Computed values

| Compound | Symmetry | System | Method | Remark | Result | experiment |
|---|---|---|---|---|---|---|
| GeSi$_{38}$BC$_{39}$As | P1, #1 | - | DD-r2SCANH with spin-orbit coupling | - | computed band gap E$_{g}$ 3.23 eV | - |
| Ca$_{3}$Au$_{4}$Sn$_{4}$ | Immm, #71 | - | r²SCAN | - | unscreened Drude ħω_p 3.85 eV; minimum Drude plasma frequency over polarization directions 3.59 eV; energy of the lowest-lying plasmon 11.98 eV; −ε′/ε″ (633 nm) 0.48; total solar absorptance of an opaque surface 37 %; luminous transmittance of a 10 nm thick film 29 % | - |
| MgCdTe2 | R3m | at 300 K | r2SCAN+rVV10 | - | lattice thermal conductivity 5.8 W m-1 K-1; isotope-pure lattice thermal conductivity (LTC) 6.0 W m-1 K-1; κ$_{L}$ at 100 nm grain size 2.9 W m-1 K-1; thermal diffusivity of the lattice 5.0 mm²/s; isochoric volumetric heat capacity 1.17 MJ/(m³ K); heat-capacity-weighted anharmonic phonon linewidth as a percentage of frequency 1.4 | - |
| CaAgSbTe3 | P21/m | Sb on Ca's site | r2SCAN+rVV10 with HSE06 band edges | - | ZPL position for hole capture by a center of charge 0 0.62 eV; Franck-Condon shift d$_{FC}$ for capture of a hole by a center of charge 0 0.19 eV; mean phonon energy ħω for hole capture at q = 0 10 meV; lower limit of the Huang-Rhys parameter for hole capture at q = 0 18.1; classical barrier for nonradiative hole capture in charge state 0 0.25 eV; emission peak energy for radiative hole capture in charge state 0 0.43 eV | - |
| Ca2PtO4 | Cmmm | - | r²SCAN | - | bulk modulus B$_{0}$ 107 GPa | - |
| LaRuPdGe$_{2}$ | I$\bar{4}$m2, #119 | - | r²SCAN | - | ΔH$_{f}$ -0.77 eV/atom | - |
| platinum tribromide (PtBr$_{3}$) | R$\bar{3}$, #148 | - | r2SCAN+rVV10 | - | ΔH$_{f}$ -0.32 eV/atom | formation enthalpy -0.313 eV/atom (298 K) |
| PrInO3 | Pnma | Mg on Pr's site, in the growth that favours it most | r2SCAN with HSE06 band edges | - | E$_{form}$ (E$_{F}$ at midgap) 1.19 eV | - |
| LaYNi4Sn2 | P-6m2 | Cu substituting for Ni (next to 1 La, 4 Ni, 3 Sn and 3 Y), 1 in 16 | r²SCAN | - | energy of substitution 0.14 eV | - |
| magnesium fluorosilicate (MgSiF$_{6}$) | R$\bar{3}$, #148 | - | PBEsol | doubtful | m$_{h}$* (harmonic average over directions) 5.796 mₑ | - |
| ScNb$_{2}$Pd$_{9}$ | I4/mmm, #139 | - | r²SCAN | - | ω$_{p}$ 3.66 eV; root-mean-square Fermi velocity 4.96 ×10⁵ m/s; ρ$_{0}$ × λ 19.5 ×10⁻¹⁶ Ω m²; minimum plasma frequency 2.90 eV; plasma frequency along the direction where it is highest 3.98 eV; best-axis ρλ 16.2 ×10⁻¹⁶ Ω m² | - |
| rhombohedral LAO | R$\bar{3}$c, #167 | nitrogen substitutional on oxygen paired with a strontium substitutional on lanthanum | HSE06 | - | association energy (N$_{O}^{••••}$ + Sr$_{La}$′ → (N$_{O}$-Sr$_{La}$)$^{•••}$, positive = bound) 0.70 eV; association energy (N$_{O}^{•••}$ + Sr$_{La}$′ → (N$_{O}$-Sr$_{La}$)$^{••}$, positive = bound) 0.51 eV; association energy (N$_{O}^{×}$ + Sr$_{La}$′ → (N$_{O}$-Sr$_{La}$)′, positive = bound) 0.01 eV; association energy (N$_{O}$′ + Sr$_{La}$′ → (N$_{O}$-Sr$_{La}$)′′, positive = bound) -0.22 eV | - |
| NbWSi | Fmmm, #69 | - | vdW-DF3-opt2 | - | ΔH$_{f}$ -0.34 eV/atom | - |
| LaY2LuO6 | P3m1 | - | WC | - | m$_{h}$* (harmonic average over directions) 1.198 mₑ | - |
| FeB$_{2}$O$_{4}$ | C2/c, #15 | - | r²SCAN | not the ground state | largest on-site spin moment 3.617 μ_B | - |
| wurtzite zinc oxide | - | silicon substitutional on zinc paired with a tin substitutional on zinc | HSE06 | Si_Zn–Sn_Zn(+4) may not be converged; shallow levels aren't counted | q$_{max}$ (most positive stable charge) 4 e | - |
| Sr2GeAsN | P21/m | - | r²SCAN | - | constant-volume specific heat capacity at 298 K 0.338 J/g·K | - |
| Dy$_{3}$NTe$_{3}$ | P2$_{1}$/c, #14 | - | r2SCAN+rVV10 | - | atomic volume 27.8 A^3/atom | - |
| RbNaTiGeO$_{5}$ | Cmme, #67 | - | r²SCAN | - | atomic volume 14.6 A^3/atom | - |
| TiBi | P4/nmm, #129 | - | r2SCAN+rVV10 | - | ⟨V$_{Bader}$⟩(Ti) 13.9 Å³; ⟨V$_{Bader}$⟩(Bi) 34.5 Å³ | - |
| TaNbIr$_{2}$Sn$_{2}$ | Pm, #6 | Sn-119 Moessbauer spectrometry | r²SCAN | - | average isomer shift relative to CaSnO$_{3}$ or SnO$_{2}$ 1.33 mm/s | - |
| Au2InSnBi | C2/m | - | r2SCAN+rVV10 | - | nearest-neighbour Au–Sn distance 2.76 Å; nearest-neighbour Au–In distance 2.80 Å; nearest-neighbour Au–Bi distance 2.96 Å | - |
| Sc$_{2}$TeS$_{2}$ | Immm, #71 | - | HSE06+SOC | - | intrinsic S at 900 K 192 μV/K | - |
| double perovskite Sr$_{2}$CoUO$_{6}$ | - | - | r2SCAN+U | - | asymptotic Curie temperature 16 K | - |